- trigonal S1 Se1 Zn2 [P3m1]: PET-OMat-S (machine-learned potential) unit-cell volume 87.60 Å³, number of atoms in the cell 4, volume per atom 21.90 Å³
- tetragonal Co8 W1 [I4/mmm]: PBEsol conventional cell volume 193.9 Å³, number of formula units Z 2
- triclinic C$_{20}$H$_{13}$BrClN$_3$O [P-1]: r2SCAN+rVV10 cell volume (Z = 2) 829.1 Å³, volume per atom 10.63 Å³
- Mg2YPd3 [P4/mmm]: r2SCAN cell volume 106.3 Å³, number of atoms in the cell 6, volume per atom 17.72 Å³
- cubic Co1 Ga1 Pd1 Sc1 [F-43m]: LAK (remark: not the ground state) volume of the unit cell 251.7 Å³, number of formula units Z 4, volume per atom 15.73 Å³
- orthorhombic Al3 Pt1 Rh1 Ru1 [Amm2]: PBEsol unit cell volume (Z = 2) 161.0 Å³
- tetragonal C1 Cd2 Rb4 S2 [P4/mmm]: r2SCAN volume of the unit cell (9 atoms) 269.7 Å³
- orthorhombic O2 Ti1 [Ibam]: PBEsol (remark: doubtful) cell volume V 702.3 Å³, number of formula units Z 12, volume per atom 19.51 Å³